Simulation summary

Ca3PI3 in I4_132 by r²SCAN+rVV10 → dE_g/dP -73.8 meV/GPa, computed ∂Eg/∂(ln V) 2.04 eV, computed direct band gap deformation potential ∂Eg,dir/∂ln V 2.04 eV, hydrostatic bulk modulus 27.6 GPa